Simulation summary

Formula	Symmetry	Theory	Result
GeSi2O6	C2	GGA-PBE	cell volume V 245.8 Å³; number of atoms in the cell 18
Ga3ZnCo4	P4/mmm	r²SCAN	cell volume V (Z = 1) 91.70 Å³
scandium trialuminide	P6_3/mmc	r²SCAN	cell volume (8 atoms) 137.6 Å³
CaIn2Sb	P4/mmm	r²SCAN	unit cell volume 108.6 Å³; number of formula units Z 1
CaPb2NP	P4/mmm	PET-OMat-S (machine-learned potential)	conventional cell volume 118.1 Å³; number of atoms in the cell 5
Na6SiSe	P-6m2	GGA-PBEsol	unit cell volume (Z = 1) 209.4 Å³
AlLiCs2Cl6	Fm-3m	r²SCAN	cell volume (Z = 4) 1029 Å³; volume per atom 25.73 Å³
PdS5	C2/m	GGA-PBEsol	conventional cell volume (Z = 2) 228.1 Å³; volume per atom 19.01 Å³